DFT results

amorphous Ta63Ga37 oxide / r²SCAN+rVV10 (remark: a learned potential made the glass) / high-frequency dielectric constant ε_∞: 3.90 / static permittivity ε_s: 14.7